Simulation summary

[DFT-r2SCAN] Y2Pt6Ga (space group C2/m): elastic tensor component C11 = 279 GPa, elastic tensor component C12 = 124 GPa, elastic tensor component C13 = 117 GPa, elastic tensor component C22 = 285 GPa, elastic tensor component C23 = 134 GPa, elastic tensor component C33 = 228 GPa
[r2SCAN+rVV10 shifted to the HSE06 gap] MnZn4Te4Se (space group I-4): calculated absorption onset energy minus bandgap = 0.03 eV, threshold energy for direct absorption of 10 per micrometer = 3.04 eV, coefficient of direct absorption for 589 nm light = 0.00 per μm, ideal solar conversion efficiency of a 0.5 micron thick PV cell without phonon-assisted absorption = 12.9 %
[EAM (force field)] W4Mo3 (space group I4/mmm): volume = 15.9 A^3/atom
[PBEsol + SOC] IrSr2 (space group Fm-3m): energy below which phonons contribute half of the electrical resistivity at 77 K = 7.0 meV
[r2SCAN+rVV10] Cs2Se3(110)/InP(111)B, coincidence cell 2: ideal work of separation = 0.863 J m⁻², shortest distance across the interface = 2.29 Å, interface dipole (ID) = -0.995 eV
[r2SCAN+U] CrPdF6 (space group P-1), T/K = 300: a-axis phonon thermal conductivity κph = 9.2 W m⁻¹ K⁻¹, lattice thermal conductivity along [010] = 7.8 W m⁻¹ K⁻¹, κL,c = 12 W m⁻¹ K⁻¹
[DFT-r2SCAN] B4BiAsSb2 (space group Amm2), (001) plane strained biaxially by +0.8%: calculated smallest valence-to-conduction band gap at the same k-point = 0.532 eV
[r2SCAN+U+rVV10] TiMgKBr6 (space group Cc): energy above the convex hull = 21 meV/atom, density = 3.49 g/cm^3
[rVV10] ZrSn2SSe5 (space group P3m1), on the lattice of TiSn2SSe5: calculated E_gap = 0.19 eV
[vdW-DF2] trirutile cobalt antimonate: vL = 6.43 km/s, vT = 3.56 km/s, Debye temp. = 500 K
[DFT-r2SCAN] Ta4Li2O11 (space group R-3c): incompressibility = 170 GPa
[r2SCAN+rVV10] OsNa2Cl6 (space group R-3): magnetic moment = 0.00 μB per atom
[DFT-r2SCAN] TaRuSrO6 (space group P312): Ru–O nearest-neighbor distance = 1.95 Å, Ta–O nearest-neighbor distance = 1.99 Å, Sr–O nearest-neighbor distance = 2.54 Å
[DFT-r2SCAN] Ir2Rh3V3 (space group Immm): Fermi-level density of states g(EF) in the presence of SOC = 0.81 per eV per atom, E_coh with spin-orbit coupling = 5.73 eV per atom
[r2SCAN shifted to the HSE06 gap] NbAcNaN3 (space group C2/c): calculated absorption onset energy minus bandgap = 0.59 eV, threshold energy for direct absorption of 10 per micrometer = 2.74 eV, coefficient of direct absorption for 589 nm light = 0.14 per μm, ideal solar conversion efficiency of a 0.5 micron thick PV cell without phonon-assisted absorption = 12.9 %
[DFT-r2SCAN] kagome iron monostannide (space group P6/mmm), T/K = 300: frequency at 50% cumulative lattice thermal conductivity = 66 1/cm, frequency at 90% cumulative lattice thermal conductivity = 209 1/cm
[PET-OMAD-S (machine-learned potential)] Ga6Sr (space group P4/mmm), neutral strontium interstitial, 28-atom host supercell, Sr-rich regime: formation enthalpy = 3.02 eV
[DFT-r2SCAN] Cr5CsS8 (space group C2/m): energy above the convex hull = 0.0 meV/atom, cohesion energy = 4.14 eV per atom, density = 3.99 g/cm^3
[r2SCAN+rVV10] Au3CsSe2 (space group P-3m1): EFG tensor eigenvalue Vzz for Cs = 4.32 ×10²¹ V/m², η of the EFG at Cs = 0.00, Cs quadrupolar coupling magnitude = 0.358 MHz, highest nuclear quadrupole resonance frequency of cesium = 0.077 MHz, EFG tensor eigenvalue Vzz for Se = 5.11 ×10²¹ V/m², η of the EFG at Se = 0.00
[DFT-r2SCAN] RbPaAs2O6 (space group R-3): n(As 4s) per atom summed over filled states = 1.3, barycentre of the filled part of the As 4s band referenced to the valence band edge Ev = -6.85 eV, n(As 4p) per atom summed over filled states = 1.8, barycentre of the filled part of the As 4p band referenced to the valence band edge Ev = -3.52 eV, n(O 2p) per atom summed over filled states = 4.8, barycentre of the filled part of the O 2p band referenced to the valence band edge Ev = -2.67 eV
[r2SCAN+rVV10] Rb4As3 (space group Cmcm): magnetic moment = 0.00 μB per atom
[DFT-r2SCAN] BaAs2O6 (space group P-31m), T/K = 300: third-order force as a percentage of the second-order force for classical thermal displacements = 11, % of heat-carrying phonon scattering from 4ph processes = 4, percentage of κ_lat carried by phonon coherences = 2
[DFT-r2SCAN] Sr2Pd3ZnAl4 (space group P-4m2): ε2 at 0.5 eV excluding the intraband (Drude) term = 110, ε2 at 0.75 eV excluding the intraband (Drude) term = 50, ε2 at 1 eV excluding the intraband (Drude) term = 35, ε2 at 1.25 eV excluding the intraband (Drude) term = 25, ε2 at 1.5 eV excluding the intraband (Drude) term = 18, ε2 at 2 eV excluding the intraband (Drude) term = 12
[DFT-r2SCAN] lithium monoboride (space group P63/mmc), cell parameters taken from IrB: lowest Γ-point phonon frequency excluding acoustic modes (imaginary reported as negative) = -483.9 1/cm
[DFT-r2SCAN] NaYMgWO6 (space group P21), (001) surface: surface energy γ = 0.90 J m⁻²
[r2SCAN, for one domain at 0 K] Ti3Sc4O12 (space group R3m): absolute c-axis piezoelectric strain coefficient d33 = 5.9 pC/N
[DFT-HSE06] VHfO4 (space group P2/c), elements: metals: minimum anti-site pair energy = 1.88 eV
[HSE06 + SOC] ScNaS2 (space group R-3m), electron transport: S at carrier concentration 1e+18 cm⁻³ and T = 300 K = -565 μV K⁻¹, S at carrier concentration 1e+19 cm⁻³ and T = 300 K = -368 μV K⁻¹, S at carrier concentration 1e+20 cm⁻³ and T = 300 K = -182 μV K⁻¹, S at carrier concentration 1e+21 cm⁻³ and T = 300 K = -54 μV K⁻¹
[DFT-HSE06] PuMgCaN3 (space group P21/m): calculated E_gap = 0.60 eV
[PBEsol+D3] Ba3In4O9 (space group R32): E_form = -2.20 eV per atom
[r2SCAN+rVV10] Nb3InTe3 (space group P21/m): average net Bader charge per In atom = 0.54 e, average net Bader charge per Nb atom = 0.66 e, average net Bader charge per Te atom = -0.84 e
[DFT-r2SCAN] Al4B6O15 (space group R3): powder d_eff = 0.83 pm/V, d_max for E(2ω) ∥ E(ω) = 1.20 pm/V, Miller's rule coefficient Δ = 0.210 pm/V